First-principles data

Ir5Sn2 in P4/mmm was studied in HISS (remark: doubtful: it relaxed to a cell whose proportions differ from the given one's by over 8%), where its cell volume V (7 atoms) equals 115.6 Å³.